Computed values

r2SCAN gives fluorite-type tin dioxide a unit cell volume (Z = 4) of 129.4 Å³.
PBE+D3(BJ) gives SiGeN2F2 in Cmmm a unit cell volume of 122.8 Å³, a number of formula units Z of 2 and a volume per atom of 10.23 Å³.
PET-MAD-S 1.6 (machine-learned potential) predicts that Al5As4Sb in I-4m2 has a volume of the unit cell of 483.3 Å³ and a number of formula units Z of 2.
r2SCAN predicts that CrRu2MoN4 in P3m1 has a cell volume V (8 atoms) of 76.45 Å³.
r2SCAN gives CaTa2Ir2 in I4/mmm a cell volume of 205.3 Å³, a number of atoms in the cell of 10 and a volume per atom of 20.53 Å³.
r2SCAN predicts that Mg2In3Ga2 in P-1 has a volume of the conventional unit cell of 157.7 Å³ and a number of formula units Z of 1.
PBEsol predicts that Y2Sc2InN5 in R3m has a cell volume V (hexagonal axes) of 380.8 Å³, a number of atoms in the cell of 30 and a volume per atom of 12.69 Å³.
PBE predicts that rhombohedral BaTiO3 in R3m has a volume of the conventional unit cell (hexagonal axes, Z = 3) of 203.1 Å³.
r2SCAN+rVV10 predicts that tin ditelluride (SnTe2) in I4/mcm has a unit cell volume of 377.2 Å³ and a number of formula units Z of 4.
r2SCAN predicts that VNiZn2 in P4/mmm has a volume of the unit cell (4 atoms) of 51.20 Å³.
r2SCAN gives LaAu3C3 in P-3m1 a volume of the unit cell of 982.2 Å³ and a number of formula units Z of 8.
HSE06 predicts that Ti3In in Cmcm has a conventional cell volume (Z = 4) of 285.4 Å³ and a volume per atom of 17.84 Å³.
r2SCAN+rVV10 gives RbLiMnTe2 in I-4m2 a unit cell volume (10 atoms) of 300.8 Å³.
r2SCAN gives Hf2GeN4 in Fd-3m a cell volume V (Z = 8) of 680.4 Å³.
PBEsol predicts that LaGd3Cd12 in P-6m2 has a cell volume V (Z = 1) of 374.0 Å³.
r2SCAN predicts that Rh4Sn3As in Pm has a cell volume V of 142.7 Å³ and a number of atoms in the cell of 8.